DFT results

At the HSE06 hybrid DFT level, Bi3O2Cl2F3 (P-1) shows a calculated bandgap of 4.37 eV.

At the HSE06 hybrid DFT level, TlF3 (R-3c) shows a calculated bandgap of 3.52 eV.

According to HSE06 hybrid DFT, LiTl2YCl6 (Fm-3m) has a calculated bandgap of 5.33 eV.

According to DD-r²SCANH with spin-orbit coupling, BaTlOBr (C2/m) has a calculated bandgap of 3.68 eV.

According to GW (G₀W₀@PBE), ScInN2 (P4/mmm) has a calculated bandgap of 1.18 eV.

At the DD-r²SCANH with spin-orbit coupling level, LiRb2SeI (P4/nmm) shows a calculated bandgap of 4.33 eV.

Experiment gives unstrained BP (F-43m) a band gap of 2.0 eV (298 K). According to DFT-LDA, zinc-blende BP (F-43m) (+3% biaxial strain in the (001) plane, other dimensions held) has a calculated bandgap of 0.84 eV.

Measurements on AlNb4C3 (P63/mmc) find a band gap of 0 eV (Ti4AlN3 type, metallic, no gap). According to r2SCAN meta-GGA, AlNb4C3 MAX phase has a calculated bandgap of 0.00 eV.